Computed values

Crystal; Space group; Theory; Result
lanthanum ruthenium silicide (La2Ru3Si); R-3m, #166; r2SCAN; "nearest neighbours (Ru–Si) 2.56 Å; nearest neighbours (La–Ru) 2.87 Å"
CoTe2O5; Pbcn, #60; r2SCAN+U; "nearest neighbours (Te–O) 1.86 Å; nearest neighbours (Co–O) 2.11 Å"
intermetallic La2ScCo9; R-3m, #166; r2SCAN; "nearest neighbours (Co–Co) 2.31 Å; nearest neighbours (Sc–Co) 2.90 Å; nearest neighbours (La–Co) 2.96 Å"
Cs2UOI5; I4mm; r2SCAN+U; "nearest neighbours (U–O) 1.79 Å; nearest neighbours (U–I) 2.97 Å; nearest neighbours (Cs–I) 4.15 Å"